According to DFT-r2SCAN, tetragonal PtCo2Sc3 (P4/mmm) has a wavelength of the dip in R(λ) of 670 nm and a reflectance at the local minimum of the reflection spectrum of 44 %. According to DFT-r2SCAN, tetragonal Ni2MoSi2 (P4/mbm) has a wavelength of the dip in R(λ) of 660 nm and a reflectance at the local minimum of the reflection spectrum of 43 %. At the DFT-r2SCAN level, trigonal Al2Au2AgCa (P-3m1) shows a wavelength of the dip in R(λ) of 400 nm and a reflectance at the local minimum of the reflection spectrum of 49 %. According to DFT-r2SCAN, rhombohedral Sc8C4N (R-3m) has a wavelength of the dip in R(λ) of 690 nm and a reflectance at the local minimum of the reflection spectrum of 38 %. At the DFT-r2SCAN level, ZrNiPdAl5 (I4mm) shows a wavelength of the dip in R(λ) of 430 nm and a reflectance at the local minimum of the reflection spectrum of 48 %. According to DFT-r2SCAN, Ba3Ag2In4 (C2/m) has a wavelength of the dip in R(λ) of 480 nm and a reflectance at the local minimum of the reflection spectrum of 48 %. According to DFT-r2SCAN, SrPt2B (P6222) has a wavelength of the dip in R(λ) of 410 nm and a reflectance at the local minimum of the reflection spectrum of 40 %. According to DFT-r2SCAN, tetragonal Ti2Te (I4/mmm) has a wavelength of the dip in R(λ) of 550 nm and a reflectance at the local minimum of the reflection spectrum of 50 %. At the DFT-r2SCAN level, orthorhombic Al4RhBa (Pmma) shows a wavelength of the dip in R(λ) of 610 nm and a reflectance at the local minimum of the reflection spectrum of 47 %. According to DFT-r2SCAN, MnRu (Pm-3m) has a wavelength of the dip in R(λ) of 520 nm and a reflectance at the local minimum of the reflection spectrum of 52 %. At the DFT-r2SCAN level, rhombohedral Zr4C2Se (R-3m) shows a wavelength of the dip in R(λ) of 440 nm and a reflectance at the local minimum of the reflection spectrum of 33 %. According to DFT-r2SCAN, tetragonal MnYbSb2 (P4/nmm) has a wavelength of the dip in R(λ) of 530 nm and a reflectance at the local minimum of the reflection spectrum of 36 %. According to DFT-r2SCAN, tetragonal AgCaSr2Ba (P4/mmm) has a wavelength of the dip in R(λ) of 440 nm and a reflectance at the local minimum of the reflection spectrum of 44 %. According to DFT-r2SCAN, tetragonal FeBON (P4/nmm) has a wavelength of the dip in R(λ) of 460 nm and a reflectance at the local minimum of the reflection spectrum of 25 %. At the DFT-r2SCAN level, YRhIn (P-62m) shows a wavelength of the dip in R(λ) of 620 nm and a reflectance at the local minimum of the reflection spectrum of 45 %. At the DFT-r2SCAN level, rhombohedral In2Ir3Zr2 (R-3m) shows a wavelength of the dip in R(λ) of 440 nm and a reflectance at the local minimum of the reflection spectrum of 41 %. According to DFT-r2SCAN, tetragonal Zn5Au4Pt (P4/mmm) has a wavelength of the dip in R(λ) of 430 nm and a reflectance at the local minimum of the reflection spectrum of 56 %. According to DFT-r2SCAN, cubic AuSr4 (Pm-3m) has a wavelength of the dip in R(λ) of 460 nm and a reflectance at the local minimum of the reflection spectrum of 46 %. At the DFT-r2SCAN level, rhombohedral Al12Ir6Ba (R-3m) shows a wavelength of the dip in R(λ) of 690 nm and a reflectance at the local minimum of the reflection spectrum of 32 %. At the DFT-r2SCAN level, orthorhombic Ag2Mg10La (Fmmm) shows a wavelength of the dip in R(λ) of 480 nm and a reflectance at the local minimum of the reflection spectrum of 67 %. According to DFT-r2SCAN, cubic Pd20Er3P6 (Fm-3m) has a wavelength of the dip in R(λ) of 410 nm and a reflectance at the local minimum of the reflection spectrum of 39 %. At the DFT-r2SCAN level, hexagonal Sn3PdRu2Mg3 (P-62m) shows a wavelength of the dip in R(λ) of 480 nm and a reflectance at the local minimum of the reflection spectrum of 40 %. According to DFT-r2SCAN, bcc elemental tin (Im-3m) has a wavelength of the dip in R(λ) of 680 nm and a reflectance at the local minimum of the reflection spectrum of 85 %. According to DFT-r2SCAN, URhAl (P-62m) has a wavelength of the dip in R(λ) of 440 nm and a reflectance at the local minimum of the reflection spectrum of 46 %. According to r2SCAN+rVV10, monoclinic BiY4TeSe2 (P2/m) has a wavelength of the dip in R(λ) of 520 nm and a reflectance at the local minimum of the reflection spectrum of 26 %. According to DFT-r2SCAN, tetragonal Zn5AuAg2 (I4/mmm) has a wavelength of the dip in R(λ) of 420 nm and a reflectance at the local minimum of the reflection spectrum of 66 %. At the DFT-r2SCAN level, hexagonal Ga3PtMg3Si2 (P-62m) shows a wavelength of the dip in R(λ) of 500 nm and a reflectance at the local minimum of the reflection spectrum of 55 %. At the DFT-r2SCAN level, monoclinic GaYGe (Cc) shows a wavelength of the dip in R(λ) of 420 nm and a reflectance at the local minimum of the reflection spectrum of 46 %. At the DFT-r2SCAN level, orthorhombic Sc4AuCBi (Cmcm) shows a wavelength of the dip in R(λ) of 440 nm and a reflectance at the local minimum of the reflection spectrum of 39 %. At the DFT-r2SCAN level, MgIr2Al (P4/mmm) shows a wavelength of the dip in R(λ) of 670 nm and a reflectance at the local minimum of the reflection spectrum of 39 %. At the DFT-r2SCAN level, SrZn6Ga4 (P-6m2) shows a wavelength of the dip in R(λ) of 610 nm and a reflectance at the local minimum of the reflection spectrum of 72 %. At the DFT-r2SCAN level, trigonal GaLaGe2 (P-3m1) shows a wavelength of the dip in R(λ) of 530 nm and a reflectance at the local minimum of the reflection spectrum of 46 %.